Calculated properties

- CoSi(110) [P2₁3] on a CdSe(110) [F4̄3m] substrate, fit 3: r2SCAN+rVV10 closest atomic contact across the interface 2.28 angstrom, interfacial dipole 0.438 eV
- Sr₈P₅F [I4̄, #82]: r2SCAN+rVV10 EFG V_zz (F) -0.74 ×10²¹ V/m², quadrupole asymmetry parameter for fluorine 0.00